First-principles data

r2SCAN+rVV10 run on Cd3Te2S (P3m1, #156) finished: E_above_hull = 45 meV atom⁻¹, atomisation energy per atom = 2.57 eV atom⁻¹, calculated density = 5.54 g/cc, heat of formation with spin-orbit effects included = -0.556 eV atom⁻¹
r2SCAN+U run on Rb4CuSi2O7 (P-1, #2) finished: E_above_hull = 0.0 meV atom⁻¹, calculated density = 3.68 g/cc
DFT-r2SCAN run on Zn2GeAs4 (Pnma, #62) finished: E_above_hull = 59 meV atom⁻¹, atomisation energy per atom = 2.78 eV atom⁻¹, calculated density = 5.50 g/cc
r2SCAN+U run on Mg14CoFeO16 (P4/mmm) finished: E_above_hull = 11 meV atom⁻¹, calculated density = 3.93 g/cc
r2SCAN+U run on SrMn3(AsO4)3 (Imma, #74) finished: E_above_hull = 0.0 meV atom⁻¹, calculated density = 4.35 g/cc
r2SCAN+rVV10 run on C18H15NO4 (P-1, #2) finished: E_above_hull = 211 meV atom⁻¹, atomisation energy per atom = 5.20 eV atom⁻¹, calculated density = 1.52 g/cc
r2SCAN+U run on zinc manganese vanadium oxide (Zn2MnV3O8) (C2/m, #12) finished: E_above_hull = 11 meV atom⁻¹, calculated density = 5.18 g/cc
r2SCAN+rVV10 run on C10H13Cl3S2Se (P-1, #2) finished: E_above_hull = 103 meV atom⁻¹, atomisation energy per atom = 4.29 eV atom⁻¹, calculated density = 1.80 g/cc
r2SCAN+rVV10 run on Ga3Cl7 (Pna21) finished: E_above_hull = 14 meV atom⁻¹, atomisation energy per atom = 3.12 eV atom⁻¹, calculated density = 2.88 g/cc; vs measured: density = 2.74 g/cm³
DFT-r2SCAN run on silver copper neptunium sulfide (Ag2Cu2NpS4) (C2/m, #12) finished: E_above_hull = 28 meV atom⁻¹, atomisation energy per atom = 4.05 eV atom⁻¹, calculated density = 6.81 g/cc, heat of formation with spin-orbit effects included = -0.736 eV atom⁻¹
DFT-r2SCAN run on Ca5TiSn4(BO3)10 (P-1, #2) finished: E_above_hull = 3 meV atom⁻¹, atomisation energy per atom = 6.22 eV atom⁻¹, calculated density = 3.99 g/cc, heat of formation with spin-orbit effects included = -2.711 eV atom⁻¹
DFT-r2SCAN run on Li7SbO6 (P1) finished: E_above_hull = 6 meV atom⁻¹, atomisation energy per atom = 4.21 eV atom⁻¹, calculated density = 3.52 g/cc, heat of formation with spin-orbit effects included = -2.017 eV atom⁻¹
DFT-r2SCAN run on Ti2NiRuSb2 (I-42d) finished: E_above_hull = 0.0 meV atom⁻¹, atomisation energy per atom = 4.93 eV atom⁻¹, calculated density = 7.62 g/cc, heat of formation with spin-orbit effects included = -0.695 eV atom⁻¹
DFT-r2SCAN run on Ba2SrV2O8 (R-3m) finished: E_above_hull = 16 meV atom⁻¹, atomisation energy per atom = 6.04 eV atom⁻¹, calculated density = 4.91 g/cc
r2SCAN+rVV10 run on C18H18Br2O10 (P-1) finished: E_above_hull = 218 meV atom⁻¹, atomisation energy per atom = 4.87 eV atom⁻¹, calculated density = 1.95 g/cc
DFT-r2SCAN run on calcium lanthanum silicide (Ca3La2Si4) (Pnma, #62) finished: E_above_hull = 0.0 meV atom⁻¹, atomisation energy per atom = 4.37 eV atom⁻¹, calculated density = 3.59 g/cc
DFT-r2SCAN run on K5(PO4)F2 (Amm2, #38) finished: E_above_hull = 50 meV atom⁻¹, atomisation energy per atom = 4.25 eV atom⁻¹, calculated density = 2.55 g/cc
r2SCAN+U run on lithium iron oxide (LiFe3O4) (P-1, #2) finished: E_above_hull = 27 meV atom⁻¹, calculated density = 5.21 g/cc
r2SCAN+rVV10 run on Na2TmSbSe4 (P2/m) (remark: 4f levels left out) finished: E_above_hull = 13 meV atom⁻¹, calculated density = 5.44 g/cc, heat of formation with spin-orbit effects included = -1.350 eV atom⁻¹
DFT-r2SCAN run on Li2TbSbSe4 (P2/m, #10) (remark: 4f levels left out) finished: E_above_hull = 12 meV atom⁻¹, calculated density = 5.43 g/cc, heat of formation with spin-orbit effects included = -1.321 eV atom⁻¹
r2SCAN+rVV10 run on strontium actinium selenide (SrAc2Se4) (I-42d, #122) finished: E_above_hull = 0.0 meV atom⁻¹, atomisation energy per atom = 5.33 eV atom⁻¹, calculated density = 7.01 g/cc, heat of formation with spin-orbit effects included = -2.407 eV atom⁻¹
DFT-r2SCAN run on Mg3Ga2S6 (R3) finished: E_above_hull = 54 meV atom⁻¹, atomisation energy per atom = 3.84 eV atom⁻¹, calculated density = 2.64 g/cc
r2SCAN+U run on rubidium plutonium fluoride (Rb2PuF6) (P-3m1, #164) finished: E_above_hull = 54 meV atom⁻¹, calculated density = 5.31 g/cc
r2SCAN+rVV10 run on strontium gallium bromide (SrGa2Br4) (C2/m, #12) finished: E_above_hull = 117 meV atom⁻¹, atomisation energy per atom = 3.28 eV atom⁻¹, calculated density = 4.13 g/cc